Q: What does DFT (PBEsol) give for CuZn2AlTe4 (space group Ama2)?
A: The cell volume V is 875.3 Å³ and the number of atoms in the cell is 32.

Task: estimate the r2SCAN meta-GGA result for MgTa3H8 (space group No. 221).
Answer: cell volume V (12 atoms) 93.12 Å³

Task: estimate the r2SCAN meta-GGA result for In3GaPAs3 (space group No. 156).
Answer: cell volume V 210.9 Å³ and number of formula units Z 1

Task: estimate the r2SCAN meta-GGA result for PbGa2Al2O7 (space group No. 15).
Answer: cell volume V 662.9 Å³ and number of formula units Z 4

Q: What does r2SCAN meta-GGA give for La2YScO6 (space group No. 1)?
A: The volume of the conventional unit cell is 313.5 Å³, the number of formula units Z is 2 and the volume per atom is 15.68 Å³.

Q: What does r2SCAN+rVV10 give for ThSnS3 (space group No. 62)?
A: The cell volume V is 574.8 Å³ and the number of formula units Z is 4.

Q: What does r2SCAN meta-GGA give for W2N (space group P63/mmc)?
A: The volume of the unit cell (6 atoms) is 72.66 Å³ and the volume per atom is 12.11 Å³.

Q: What does r2SCAN meta-GGA give for SrIrB (space group No. 187)?
A: The volume of the conventional unit cell (3 atoms) is 55.02 Å³.

Task: estimate the r2SCAN meta-GGA result for LaCu2Au (space group No. 63).
Answer: unit cell volume (Z = 4) 308.5 Å³ and volume per atom 19.28 Å³

Q: What does rev-vdW-DF2 give for In2AlPAs2 (space group No. 44)?
A: The volume of the conventional unit cell (Z = 2) is 314.8 Å³.

Task: estimate the r2SCAN meta-GGA result for vacancy-ordered double perovskite Cs2TeI6.
Answer: conventional cell volume 1684 Å³ and number of formula units Z 4

Task: estimate the revTPSS result for D022 NbAl3 (space group No. 139).
Answer: cell volume (8 atoms) 125.7 Å³